Formula, Symmetry, Method, Result
Br1 Cl1 Li2, P-4m2, r2SCAN+D3(BJ), conventional cell volume 88.06 Å³; number of atoms in the cell 4
S1 Te1 Zn2, P3m1, GGA-PBEsol, volume of the conventional unit cell 93.86 Å³; number of formula units Z 1
B20 TcSi, -, r²SCAN, unit cell volume (8 atoms) 106.9 Å³
BaTaS3, P63/mmc, DFT-LDA, volume of the unit cell (10 atoms) 217.3 Å³
Ca2Cu3Ga, Cm, HSE, unit cell volume 237.6 Å³; number of formula units Z 2
Ge1 Se4 Sn1, P2_1/m, rev-vdW-DF2, unit cell volume 293.6 Å³; number of formula units Z 2
Dy1 Mg1 Pd1, P-62m, r²SCAN, volume of the conventional unit cell (Z = 3) 192.3 Å³
Hg1 I2 Mg1, R-3m, HSE, "unit cell volume (hexagonal axes, 12 atoms) 552.9 Å³"